compound & symmetry & system & theory & result \\
\hline
Pt$_{2}$SbS$_{4}$ & I4$_{1}$/a, no. 88 & - & r2SCAN & Pt 5d projected DOS at the Fermi level (states/eV per Pt atom) 0.30; Sb 5s projected DOS at the Fermi level (states/eV per Sb atom) 0.26; Sb 5p projected DOS at the Fermi level (states/eV per Sb atom) 0.040; S 3p projected DOS at the Fermi level (states/eV per S atom) 0.32 \\
MnFe$_{3}$Ni$_{6}$ & P2$_{1}$/m, no. 11 & - & r2SCAN & net spin moment 1.65 μ_B/atom \\
SrAu2Si2 & I4/mmm & - & PBEsol+SOC & electrical resistivity along the a axis at room temperature 20 μΩ cm; electrical resistivity along the c axis at room temperature 14 μΩ cm \\
MnV$_{2}$Cl$_{6}$ & C2/m, no. 12 & - & r²SCAN+U+rVV10 & first-neighbor distance r(V–Cl) 2.49 Å; first-neighbor distance r(Mn–Cl) 2.53 Å \\
TlUCl6 & C2/m & - & r²SCAN+U & effective mass of electrons 12.00 m₀ \\
ScZr$_{2}$Cu$_{3}$ & P4/mmm, no. 123 & - & r2SCAN & elastic constant C$_{11}$ 159 GPa; elastic constant C$_{12}$ 83.7 GPa; elastic constant C$_{13}$ 95.7 GPa; elastic constant C$_{33}$ 152 GPa; elastic constant C$_{44}$ 48.6 GPa; elastic constant C$_{66}$ 45.5 GPa \\
Pb$_{3}$Gd$_{8}$O$_{8}$ & C2/m, no. 12 & - & r2SCAN & electronic density of states N(E$_{F}$) with SO coupling 0.07 per eV per atom \\
2D heterostructure InSe/HfS$_{3}$ & - & - & r²SCAN+rVV10 & E$_{bind}$ 14.1 meV/Å^2; d$_{int}$ 3.45 Å; interfacial dipole shift 0.0168 eV \\
La$_{3}$VO$_{6}$ & Cmc2$_{1}$, no. 36 & - & r²SCAN+U & mean atoms-in-molecules (AIM) charge on La 2.13 e; mean atoms-in-molecules (AIM) charge on V 1.81 e; mean atoms-in-molecules (AIM) charge on O -1.37 e \\
Fe$_{4}$Pd$_{4}$Pt & I4/mmm, no. 139 & - & r2SCAN & ρλ figure of merit along the worst transport axis 12.4 ×10⁻¹⁶ Ω m²; spin polarization P of the electric current 72 % \\
Ta$_{2}$SiSeTe & P3m1, no. 156 & under uniaxial strain of -2% in the [1$\bar{1}$00] direction & r²SCAN+D3(BJ) & V/N 21.3 Å3/atom \\
Sr$_{3}$MgIrO$_{6}$ & R$\bar{3}$c, no. 167 & temp. 600 K & r2SCAN & upper cut-off frequency enclosing 50% of the integrated spectral thermal conductivity κ(ω) 70 1/cm; upper cut-off frequency enclosing 90% of the integrated spectral thermal conductivity κ(ω) 269 1/cm \\
Rb$_{2}$SrNb$_{6}$Cl$_{18}$ & R$\bar{3}$, no. 148 & - & r²SCAN+rVV10 & magnitude of the Sr quadrupole coupling constant 1.88 MHz; highest pure quadrupole resonance frequency of strontium 0.314 MHz; electric field gradient (EFG) V$_{zz}$ at niobium nuclei -8.51 ×10²¹ V/m²; (V$_{xx}$ − V$_{yy}$)/V$_{zz}$ at the Nb site 0.03; magnitude of the Nb quadrupole coupling constant 65.8 MHz; highest pure quadrupole resonance frequency of niobium 11.0 MHz \\
Sr$_{2}$ZnS$_{3}$ & Pnma, no. 62 & - & r2SCAN & average Bader volume per Sr atom 18.8 Å³; average Bader volume per Zn atom 12.8 Å³; average Bader volume per S atom 30.5 Å³ \\
C2H6O2 & P212121 & - & r²SCAN+D3(BJ) & hole effective mass (harmonic mean over directions) 5.192 m₀ \\
ZnPdF4 & C2/c & - & r2SCAN & energy separation to the next valence band of the same spin 0.00 eV \\